{"formula": "Pt2Ga5", "sg": "R-3m", "xc": "r²SCAN", "cell volume (hexagonal axes) [Å³]": 372.8, "number of atoms in the cell": 21}